L12 HfRh3 | PET-OMAD-S (machine-learned potential) | longitudinal acoustic velocity (polycrystalline average): 5.170 km s⁻¹ | polycrystalline shear wave velocity: 2.813 km s⁻¹ | θD from the mean sound velocity: 381.2 K [measured: Debye temperature 400 K (Cu3Au type, calorimetric, annealed 3 h at 1700 °C, low-temperature specific heat)]
LuAgSn (P63mc, No. 186) | DFT-PBE | E_form: -0.50 eV atom⁻¹
rock-salt RbF | DFT-PBEsol | bulk elastic modulus: 30 GPa [measured: bulk modulus 26.2 GPa]
Zr4HI5 (C2/m, No. 12) | optB86b-vdW | mass per unit volume: 6.12 g/cm³ | decomposition energy (negative if stable): 129 meV/atom | density of states at the Fermi level: 0.65 per eV per atom
BaLa2MgO5 (Immm) | DFT-HSE06 | calculated band gap: 4.05 eV
crystal of germanium grown at 700 °C with aluminum impurities at a density of 10^18 cm⁻³ | VASP (PBEsol with hybrid band edges) (remark: in holes, at the solubility limit) | log10 of the doping limit in cm⁻³: 20.23
RbCoF4 (P21/c, No. 14) | r2SCAN+U | V/N: 14.9 Å^3/atom
BiF5 (P4/nbm, No. 125) | r2SCAN+D4 | E_form: -1.73 eV atom⁻¹
K3PdP2I (Cmmm, No. 65) | r2SCAN+rVV10 | mass per unit volume: 3.28 g/cm³ | decomposition energy (negative if stable): 48 meV/atom | cohesive energy: 3.13 eV atom⁻¹
EuGe2-type BaSi2 | DFT-r2SCAN | ρph(300 K) in the ab plane: 27.96 μΩ cm | c-axis electron-phonon resistivity at 300 K: 49.28 μΩ cm | electron-phonon coupling strength λ: 0.362 | electron mean free path λ (300 K): 9.032 nm
Sc2IrGa8 (P4/mmm, No. 123), non-spin-polarized | DFT-r2SCAN | mass per unit volume: 7.47 g/cm³ | cohesive energy: 3.98 eV atom⁻¹ | density of states at the Fermi level: 0.32 per eV per atom
ZrVPO7 (R-3) | a learned potential, harmonic, on a structure that the potential relaxed and DFT didn't | wavenumber of the lowest-lying q = 0 optical phonon computed with an ML potential (negative for an unstable mode): 31 cm-1 | highest Γ-point phonon frequency without LO-TO splitting (machine-learning potential): 1248 cm-1 | highest phonon wavenumber calculated with a machine-learning force field: 1248 cm-1
Na3AuTe2 (Ibam, No. 72) | r2SCAN+rVV10 | mass per unit volume: 4.70 g/cm³ | cohesive energy: 2.86 eV atom⁻¹
rock-salt CsH (Fm-3m, No. 225) | r2SCAN+rVV10 | mass per unit volume: 3.58 g/cm³ | decomposition energy (negative if stable): 6 meV/atom | cohesive energy: 1.85 eV atom⁻¹ [measured: density 3.42 g/cm³ (rock salt, direct determination), cohesive energy 82.7 kcal/mol (298 K)]
corundum-type In2O3 | DFT-PBE (remark: doubtful) | mh* (harmonic average over directions): 1.666 m_0
TaRuCo2 (P4/mmm, No. 123) | SevenNet-l3i5 (machine-learned potential) | lowest zone-center optical phonon frequency (negative if imaginary): 66.49 cm-1
IrPd2NiGe2 (P21/m, No. 11) | SevenNet-0 (machine-learned potential) (remark: without LO-TO splitting) | highest Γ-point phonon frequency: 247 cm-1
NiMnS2 (P-3m1, No. 164) | DFT-HSE06 | E_form: -0.97 eV atom⁻¹
MgZnO2 (R-3m), (11-20) surface, 7.5 Å film | r2SCAN+D3(BJ)-ATM | surface electron affinity: 3.64 eV
BaMn2SiP (P4/mmm, No. 123) | DFT-r2SCAN | V/N: 21.1 Å^3/atom
Ca3Lu2Ni2 (Cmmm, No. 65) | DFT-r2SCAN | magnetic moment: 0.00 μB/atom
Pa3P4 (I-43d) | DFT-r2SCAN | magnetic moment: 0.00 μB/atom
VCl3 (P-1) | r2SCAN+U+rVV10 | maximum local magnetic moment: 1.75 μ_B | spontaneous magnetization: 0.00 T | magnetic energy difference ΔE = E_other − EFM (lowest-energy other order): -2 meV per magnetic atom
Zn3GaRhO6 (R3m, No. 160) | DFT-r2SCAN | magnetic moment: 0.00 μB/atom
Eu3Pd12Ag8P6 (Fm-3m, No. 225) | PBE+U | lattice parameter a: 12.72 Å
Y2InN3 (P-3m1) | PBEsol on HSE06 bands + SOC | direction-averaged μe at 300 K: 196.2 cm² V⁻¹ s⁻¹ | basal-plane component of the electron mobility tensor at 300 K: 205.2 cm² V⁻¹ s⁻¹ | μe,∥c (300 K): 178.4 cm² V⁻¹ s⁻¹
KPrBi6 (Fm-3m, No. 225) | DFT-r2SCAN | mass per unit volume: 9.47 g/cm³ | density of states at the Fermi level: 0.57 per eV per atom
ZnTh(BO3)2 (P-4n2, No. 118) | DFT (LDA) | E_form: -2.92 eV atom⁻¹
TlBi3O4I2 (Amm2, No. 38) | r2SCAN with spin-orbit coupling | bandgap computed using r2SCAN with SOC: 1.49 eV
Ga-doped (10^19.45 cm⁻³) GeSi with x_Si = 25% and a growth temperature of 900 °C | HSE (25% exact exchange in Si, 33% in Ge) | acceptor level measured from the valence-band edge: 0.0202 eV
ordered Mo0.75W0.25 (Fm-3m, No. 225) | PET-OMAD-S (machine-learned potential) | E_form: 0.00 eV atom⁻¹
LuFeCoGe2 (I-4m2, No. 119) | DFT-r2SCAN | E_form: -0.42 eV atom⁻¹